DFT results

With r²SCAN+SOC, we obtain for CuAlHfS4 (Imma, no. 74) (remark: The undoped crystal's own electrons and holes change the coefficient by 10 μV/K or more up to 10¹⁹ per cm³ at 600 K and up to 10²⁰ at 900 K, and the second set's often at heavier doping and lower temperature too. Those values, of which some even have their sign reversed, hang on the gap, and on giving electrons and holes the same relaxation time. r2SCAN usually makes a gap too narrow. HSE06 gives these bands a gap of 1.08 eV) a S (undoped, τ ∝ 1/DOS, 300 K) of -623 uV/K, a S (undoped, τ ∝ 1/DOS, 600 K) of -328 uV/K and a S (undoped, τ ∝ 1/DOS, 900 K) of -225 uV/K.
With HSE06+SOC, we obtain for Sn2Se3S (P-1, no. 2) a S (undoped, τ ∝ 1/DOS, 600 K) of -896 uV/K and a S (undoped, τ ∝ 1/DOS, 900 K) of -621 uV/K.
With HSE06+SOC, we obtain for SbS (P-3m1) a S (undoped, τ ∝ 1/DOS, 300 K) of -151 uV/K, a S (undoped, τ ∝ 1/DOS, 600 K) of -103 uV/K and a S (undoped, τ ∝ 1/DOS, 900 K) of -77 uV/K.
With r²SCAN+SOC, we obtain for ScTaS4 (P2/m, no. 10) (remark: The undoped crystal's own electrons and holes change the coefficient by 10 μV/K or more up to 10¹⁸ per cm³ at 300 K, up to 10¹⁹ at 600 K and up to 10²⁰ at 900 K, and the second set's often at heavier doping and lower temperature too. Those values, of which some even have their sign reversed, hang on the gap, and on giving electrons and holes the same relaxation time. r2SCAN usually makes a gap too narrow. HSE06 gives these bands a gap of 0.70 eV) a S (undoped, τ ∝ 1/DOS, 300 K) of -306 uV/K, a S (undoped, τ ∝ 1/DOS, 600 K) of -120 uV/K and a S (undoped, τ ∝ 1/DOS, 900 K) of -86 uV/K.
With r²SCAN+SOC, we obtain for Ag2HgSnTe2Se2 (Fmm2) (remark: The undoped crystal's own electrons and holes change the coefficient by 10 μV/K or more up to 10¹⁹ per cm³ at 300 K, up to 10²⁰ at 600 K and up to 10²⁰ at 900 K, and the second set's often at heavier doping and lower temperature too. Those values, of which some even have their sign reversed, hang on the overlap, and on giving electrons and holes the same relaxation time. r2SCAN can close a real gap. HSE06 gives these bands a gap of 0.12 eV) a S (undoped, τ ∝ 1/DOS, 300 K) of -71 uV/K, a S (undoped, τ ∝ 1/DOS, 600 K) of -90 uV/K and a S (undoped, τ ∝ 1/DOS, 900 K) of -85 uV/K.
With r²SCAN+SOC, we obtain for SbSeS5 (P1, no. 1) a S (undoped, τ ∝ 1/DOS, 900 K) of -939 uV/K.
Calculations on Y2ZnS4 (Fd-3m) with HSE06+SOC yield a S (undoped, τ ∝ 1/DOS, 900 K) of -898 uV/K.
With HSE06+SOC, we obtain for Ag2HgSnTe2S2 (C2, no. 5) a S (undoped, τ ∝ 1/DOS, 300 K) of -956 uV/K, a S (undoped, τ ∝ 1/DOS, 600 K) of -497 uV/K and a S (undoped, τ ∝ 1/DOS, 900 K) of -325 uV/K.
Calculations on Sc2Te3 (C2/m, no. 12) with r²SCAN+SOC (remark: The undoped crystal's own electrons and holes change the coefficient by 10 μV/K or more up to 10¹⁹ per cm³ at 300 K, up to 10²⁰ at 600 K and up to 10²⁰ at 900 K, and the second set's often at heavier doping and lower temperature too. Those values, of which some even have their sign reversed, hang on the overlap, and on giving electrons and holes the same relaxation time. r2SCAN can close a real gap. HSE06 gives these bands a gap of 0.22 eV) yield a S (undoped, τ ∝ 1/DOS, 300 K) of 70 uV/K, a S (undoped, τ ∝ 1/DOS, 600 K) of 64 uV/K and a S (undoped, τ ∝ 1/DOS, 900 K) of 58 uV/K.
With r²SCAN+SOC, we obtain for HgGa2Se2 (R-3m, no. 166) a S (undoped, τ ∝ 1/DOS, 900 K) of -155 uV/K.
With r²SCAN+SOC, we obtain for Nd2O2Te (I4/mmm, no. 139) a S (undoped, τ ∝ 1/DOS, 900 K) of 687 uV/K.
With r²SCAN+SOC, we obtain for Yb4As2O (I4/mmm, no. 139) (remark: The undoped crystal's own electrons and holes change the coefficient by 10 μV/K or more up to 10²¹ per cm³ at 300 K, up to 10²¹ at 600 K and up to 10²¹ at 900 K, and the second set's often at heavier doping and lower temperature too. Those values, of which some even have their sign reversed, hang on the overlap, and on giving electrons and holes the same relaxation time. r2SCAN can close a real gap; The holes are so heavy that they may hop rather than move in bands, which the calculation assumes) a S (undoped, τ ∝ 1/DOS, 300 K) of -122 uV/K, a S (undoped, τ ∝ 1/DOS, 600 K) of -98 uV/K and a S (undoped, τ ∝ 1/DOS, 900 K) of -71 uV/K.
Calculations on Y6PdBr10 (P-1, no. 2) with HSE06+SOC yield a S (undoped, τ ∝ 1/DOS, 600 K) of -397 uV/K and a S (undoped, τ ∝ 1/DOS, 900 K) of -305 uV/K.
With r²SCAN+SOC, we obtain for Cu2HgSiTe3Se (Cm, no. 8) (remark: The undoped crystal's own electrons and holes change the coefficient by 10 μV/K or more up to 10¹⁸ per cm³ at 300 K, up to 10¹⁹ at 600 K and up to 10²⁰ at 900 K, and the second set's often at heavier doping and lower temperature too. Those values, of which some even have their sign reversed, hang on the gap, and on giving electrons and holes the same relaxation time. r2SCAN usually makes a gap too narrow. HSE06 gives these bands a gap of 0.59 eV) a S (undoped, τ ∝ 1/DOS, 300 K) of -148 uV/K, a S (undoped, τ ∝ 1/DOS, 600 K) of -123 uV/K and a S (undoped, τ ∝ 1/DOS, 900 K) of -106 uV/K.
With r²SCAN+SOC, we obtain for wurtzite BAs a S (undoped, τ ∝ 1/DOS, 900 K) of 473 uV/K.
Calculations on PdGeO4 (C2/m, no. 12) with r²SCAN+SOC yield a S (undoped, τ ∝ 1/DOS, 900 K) of -732 uV/K.
Calculations on Sb2OTe2 (C2/m, no. 12) with HSE06+SOC yield a S (undoped, τ ∝ 1/DOS, 300 K) of -302 uV/K, a S (undoped, τ ∝ 1/DOS, 600 K) of -286 uV/K and a S (undoped, τ ∝ 1/DOS, 900 K) of -258 uV/K.
Calculations on SrLaCuTe2S (Cmcm, no. 63) with r²SCAN+SOC (remark: The undoped crystal's own electrons and holes change the coefficient by 10 μV/K or more up to 10¹⁸ per cm³ at 900 K, and the second set's often at heavier doping and lower temperature too. Those values hang on the gap, and on giving electrons and holes the same relaxation time. r2SCAN usually makes a gap too narrow. HSE06 gives these bands a gap of 1.07 eV) yield a S (undoped, τ ∝ 1/DOS, 600 K) of -379 uV/K and a S (undoped, τ ∝ 1/DOS, 900 K) of -349 uV/K.
With r²SCAN+SOC, we obtain for pyrite FeS2 (Pa-3, no. 205) (remark: The undoped crystal's own electrons and holes change the coefficient by 10 μV/K or more up to 10¹⁸ per cm³ at 600 K and up to 10²⁰ at 900 K, and the second set's often at heavier doping and lower temperature too. Those values, of which some even have their sign reversed, hang on the gap, and on giving electrons and holes the same relaxation time. r2SCAN usually makes a gap too narrow; The holes are so heavy that they may hop rather than move in bands, which the calculation assumes) a S (undoped, τ ∝ 1/DOS, 600 K) of -660 uV/K and a S (undoped, τ ∝ 1/DOS, 900 K) of -411 uV/K.
Calculations on Sn4GeSe5 (I4, no. 79) with r²SCAN+SOC (remark: The undoped crystal's own electrons and holes change the coefficient by 10 μV/K or more up to 10¹⁹ per cm³ at 600 K and up to 10²⁰ at 900 K, and the second set's often at heavier doping and lower temperature too. Those values hang on the gap, and on giving electrons and holes the same relaxation time. r2SCAN usually makes a gap too narrow. HSE06 gives these bands a gap of 0.34 eV) yield a S (undoped, τ ∝ 1/DOS, 300 K) of -10 uV/K, a S (undoped, τ ∝ 1/DOS, 600 K) of -51 uV/K and a S (undoped, τ ∝ 1/DOS, 900 K) of -45 uV/K.
With HSE06+SOC, we obtain for IrPTe (Pbca, no. 61) a S (undoped, τ ∝ 1/DOS, 900 K) of -548 uV/K.
With HSE06+SOC, we obtain for SbTeI (C2/m, no. 12) a S (undoped, τ ∝ 1/DOS, 600 K) of -839 uV/K and a S (undoped, τ ∝ 1/DOS, 900 K) of -568 uV/K.
With r²SCAN+SOC, we obtain for Li6Nb2O7 (P-1) (remark: The undoped crystal's own electrons and holes change the coefficient by 10 μV/K or more up to 10¹⁹ per cm³ at 600 K and up to 10²⁰ at 900 K, and the second set's often at heavier doping and lower temperature too. Those values hang on the gap, and on giving electrons and holes the same relaxation time. r2SCAN usually makes a gap too narrow. HSE06 gives these bands a gap of 1.28 eV) a S (undoped, τ ∝ 1/DOS, 300 K) of -596 uV/K, a S (undoped, τ ∝ 1/DOS, 600 K) of -284 uV/K and a S (undoped, τ ∝ 1/DOS, 900 K) of -152 uV/K.
Calculations on AgZnInSe3 (Cm, no. 8) with HSE06+SOC yield a S (undoped, τ ∝ 1/DOS, 600 K) of -752 uV/K and a S (undoped, τ ∝ 1/DOS, 900 K) of -494 uV/K.
With r²SCAN+SOC, we obtain for LaPS (Pnma, no. 62) (remark: The undoped crystal's own electrons and holes change the coefficient by 10 μV/K or more up to 10¹⁹ per cm³ at 600 K and up to 10²⁰ at 900 K, and the second set's often at heavier doping and lower temperature too. Those values, of which some even have their sign reversed, hang on the gap, and on giving electrons and holes the same relaxation time. r2SCAN usually makes a gap too narrow. HSE06 gives these bands a gap of 0.73 eV) a S (undoped, τ ∝ 1/DOS, 300 K) of -810 uV/K, a S (undoped, τ ∝ 1/DOS, 600 K) of -416 uV/K and a S (undoped, τ ∝ 1/DOS, 900 K) of -285 uV/K.
With r²SCAN+SOC, we obtain for Ag2MgGeS4 (Pmn2_1, no. 31) a S (undoped, τ ∝ 1/DOS, 900 K) of -840 uV/K.
With r²SCAN+SOC, we obtain for CdAlSbSe (R3m, no. 160) (remark: The undoped crystal's own electrons and holes change the coefficient by 10 μV/K or more up to 10¹⁸ per cm³ at 900 K, and the second set's often at heavier doping and lower temperature too. Those values hang on the gap, and on giving electrons and holes the same relaxation time. r2SCAN usually makes a gap too narrow. HSE06 gives these bands a gap of 1.06 eV) a S (undoped, τ ∝ 1/DOS, 600 K) of -590 uV/K and a S (undoped, τ ∝ 1/DOS, 900 K) of -419 uV/K.
Calculations on Bi2Te3 (C2/m, no. 12) with r²SCAN+SOC (remark: The undoped crystal's own electrons and holes change the coefficient by 10 μV/K or more up to 10¹⁹ per cm³ at 300 K, up to 10²⁰ at 600 K and up to 10²⁰ at 900 K, and the second set's often at heavier doping and lower temperature too. Those values, of which some even have their sign reversed, hang on the gap, and on giving electrons and holes the same relaxation time. r2SCAN usually makes a gap too narrow. HSE06 gives these bands a gap of 0.13 eV) yield a S (undoped, τ ∝ 1/DOS, 300 K) of -134 uV/K, a S (undoped, τ ∝ 1/DOS, 600 K) of -100 uV/K and a S (undoped, τ ∝ 1/DOS, 900 K) of -76 uV/K.
Calculations on 1T-ZrTe2 (P-3m1) with r²SCAN+SOC (remark: The undoped crystal's own electrons and holes change the coefficient by 10 μV/K or more up to 10²⁰ per cm³ at 300 K, up to 10²¹ at 600 K and up to 10²¹ at 900 K, and the second set's often at heavier doping and lower temperature too. Those values, of which some even have their sign reversed, hang on the overlap, and on giving electrons and holes the same relaxation time. r2SCAN can close a real gap. HSE06 gives these bands no gap) yield a S (undoped, τ ∝ 1/DOS, 300 K) of 11 uV/K, a S (undoped, τ ∝ 1/DOS, 600 K) of 23 uV/K and a S (undoped, τ ∝ 1/DOS, 900 K) of 29 uV/K.
Calculations on Zn4OS3 (P-43m, no. 215) with r²SCAN+SOC yield a S (undoped, τ ∝ 1/DOS, 900 K) of -828 uV/K.
With r²SCAN+SOC, we obtain for GeSeS (Pmm2, no. 25) (remark: The undoped crystal's own electrons and holes change the coefficient by 10 μV/K or more up to 10¹⁸ per cm³ at 300 K, up to 10¹⁹ at 600 K and up to 10²⁰ at 900 K, and the second set's often at heavier doping and lower temperature too. Those values, of which some even have their sign reversed, hang on the gap, and on giving electrons and holes the same relaxation time. r2SCAN usually makes a gap too narrow. HSE06 gives these bands a gap of 0.92 eV) a S (undoped, τ ∝ 1/DOS, 300 K) of -510 uV/K, a S (undoped, τ ∝ 1/DOS, 600 K) of -259 uV/K and a S (undoped, τ ∝ 1/DOS, 900 K) of -176 uV/K.
With r²SCAN+SOC, we obtain for Sr2TaO3N (Cmcm, no. 63) a S (undoped, τ ∝ 1/DOS, 900 K) of -496 uV/K.